Hf2Pd2InSb [I-42d] was studied in r2SCAN meta-GGA, where its elastic constant (C11) equals 197 GPa, its elastic constant (C12) equals 99.2 GPa, its elastic constant (C13) equals 99.2 GPa, its elastic constant (C33) equals 193 GPa, its elastic constant (C44) equals 69.7 GPa and its elastic constant (C66) equals 69.3 GPa. ZrMn2SiC [Cmcm] was studied in r2SCAN meta-GGA, where its elastic constant (C44) equals 72.6 GPa, its elastic constant (C55) equals 126 GPa and its elastic constant (C66) equals 78.5 GPa. Within r2SCAN meta-GGA, Y<sub>3</sub>CoSi<sub>2</sub> [Pnma, No. 62] is found to have an elastic constant (C44) of 64.9 GPa, an elastic constant (C55) of 44.8 GPa and an elastic constant (C66) of 59.3 GPa. Hf<sub>3</sub>VFe<sub>8</sub> [R3m, No. 160] was studied in r2SCAN meta-GGA, where its elastic constant (C11) equals 283 GPa, its elastic constant (C12) equals 93.7 GPa, its elastic constant (C13) equals 77.7 GPa, its elastic constant (C33) equals 298 GPa, its elastic constant (C44) equals 84.4 GPa and its elastic constant (C14) equals -16.2 GPa. CoIn<sub>2</sub>O<sub>4</sub> [Fd-3m, No. 227] was studied in r2SCAN+U, where its elastic constant (C11) equals 218 GPa, its elastic constant (C12) equals 127 GPa and its elastic constant (C44) equals 73.9 GPa. Within r2SCAN meta-GGA, LuCuO<sub>3</sub> [Pnma, No. 62] is found to have an elastic constant (C11) of 183 GPa, an elastic constant (C12) of 155 GPa, an elastic constant (C13) of 81.0 GPa, an elastic constant (C22) of 331 GPa, an elastic constant (C23) of 110 GPa and an elastic constant (C33) of 239 GPa. Within r2SCAN+rVV10, CaBi<sub>2</sub> [Cmcm, No. 63] is found to have an elastic constant (C11) of 77.8 GPa, an elastic constant (C12) of 19.9 GPa, an elastic constant (C13) of 44.9 GPa, an elastic constant (C22) of 60.3 GPa, an elastic constant (C23) of 26.9 GPa and an elastic constant (C33) of 69.0 GPa. Zr<sub>3</sub>RuZn<sub>2</sub> [P4/mmm, No. 123] was studied in r2SCAN meta-GGA, where its elastic constant (C11) equals 212 GPa, its elastic constant (C12) equals 101 GPa, its elastic constant (C13) equals 107 GPa, its elastic constant (C33) equals 170 GPa, its elastic constant (C44) equals 63.8 GPa and its elastic constant (C66) equals 78.2 GPa. NaV<sub>2</sub>O<sub>5</sub> [Pmn2<sub>1</sub>, No. 31] was studied in r2SCAN+U, where its elastic constant (C44) equals 27.9 GPa, its elastic constant (C55) equals 70.7 GPa and its elastic constant (C66) equals 29.7 GPa. Within r2SCAN+rVV10, IrPtBi4 [P2/m] is found to have an elastic constant (C11) of 85.4 GPa, an elastic constant (C12) of 55.0 GPa, an elastic constant (C13) of 56.9 GPa, an elastic constant (C22) of 80.3 GPa, an elastic constant (C23) of 51.7 GPa and an elastic constant (C33) of 78.9 GPa. ZrSiTe [P4/nmm] was studied in r2SCAN+rVV10, where its elastic constant (C11) equals 191 GPa, its elastic constant (C12) equals 37.5 GPa, its elastic constant (C13) equals 31.1 GPa, its elastic constant (C33) equals 36.3 GPa, its elastic constant (C44) equals 35.0 GPa and its elastic constant (C66) equals 86.0 GPa. monoclinic LaVO<sub>3</sub> was studied in r2SCAN+U, where its elastic constant (C55) equals 86.7 GPa. CaLaFeSbO6 [P1] was studied in r2SCAN+U, where its elastic constant (C45) equals -1.8 GPa, its elastic constant (C46) equals 3.2 GPa and its elastic constant (C56) equals 1.9 GPa. Within r2SCAN meta-GGA, Ti4PdIn [P4/mmm] is found to have an elastic constant (C11) of 202 GPa, an elastic constant (C12) of 84.9 GPa, an elastic constant (C13) of 113 GPa, an elastic constant (C33) of 137 GPa, an elastic constant (C44) of 94.9 GPa and an elastic constant (C66) of 64.5 GPa. La<sub>4</sub>Pd<sub>5</sub>Au<sub>2</sub> [P2/m, No. 10] was studied in r2SCAN meta-GGA, where its elastic constant (C11) equals 126 GPa, its elastic constant (C12) equals 66.7 GPa, its elastic constant (C13) equals 75.3 GPa, its elastic constant (C22) equals 126 GPa, its elastic constant (C23) equals 69.0 GPa and its elastic constant (C33) equals 129 GPa. MgPtIn2 [Cmcm] was studied in r2SCAN meta-GGA, where its elastic constant (C11) equals 91.6 GPa, its elastic constant (C12) equals 76.4 GPa, its elastic constant (C13) equals 86.4 GPa, its elastic constant (C22) equals 126 GPa, its elastic constant (C23) equals 72.6 GPa and its elastic constant (C33) equals 115 GPa. LaPd<sub>3</sub>Si<sub>2</sub> [C2/m, No. 12] was studied in r2SCAN meta-GGA, where its elastic constant (C11) equals 219 GPa, its elastic constant (C12) equals 95.5 GPa, its elastic constant (C13) equals 103 GPa, its elastic constant (C22) equals 186 GPa, its elastic constant (C23) equals 103 GPa and its elastic constant (C33) equals 190 GPa. Within r2SCAN+rVV10, Ba<sub>2</sub>In<sub>5</sub>P<sub>5</sub> [Pnma, No. 62] is found to have an elastic constant (C44) of 36.1 GPa, an elastic constant (C55) of 24.7 GPa and an elastic constant (C66) of 33.8 GPa. Within r2SCAN+rVV10, Ba3Ge2P4 [C2/c] is found to have an elastic constant (C44) of 17.5 GPa, an elastic constant (C55) of 19.6 GPa, an elastic constant (C66) of 42.3 GPa, an elastic constant (C15) of 2.4 GPa, an elastic constant (C25) of -2.0 GPa and an elastic constant (C35) of 6.4 GPa. Within r2SCAN meta-GGA, Pd<sub>6</sub>ZnSb<sub>2</sub> [P-62m, No. 189] is found to have an elastic constant (C11) of 206 GPa, an elastic constant (C12) of 126 GPa, an elastic constant (C13) of 138 GPa, an elastic constant (C33) of 129 GPa and an elastic constant (C44) of 56.5 GPa. MgZr<sub>4</sub>S<sub>8</sub> [C2/m, No. 12] was studied in r2SCAN meta-GGA, where its elastic constant (C11) equals 139 GPa, its elastic constant (C12) equals 37.7 GPa, its elastic constant (C13) equals 20.6 GPa, its elastic constant (C22) equals 135 GPa, its elastic constant (C23) equals 22.8 GPa and its elastic constant (C33) equals 68.8 GPa. Within r2SCAN meta-GGA, Zn<sub>2</sub>GaV<sub>3</sub>O<sub>11</sub> [P-1, No. 2] is found to have an elastic constant (C45) of -4.5 GPa, an elastic constant (C46) of -0.1 GPa and an elastic constant (C56) of -2.9 GPa. YFeB14 [Imma] was studied in r2SCAN meta-GGA, where its elastic constant (C44) equals 194 GPa, its elastic constant (C55) equals 218 GPa and its elastic constant (C66) equals 176 GPa. Within r2SCAN meta-GGA, Rb2BaP4O12 [I-4] is found to have an elastic constant (C16) of -2.8 GPa.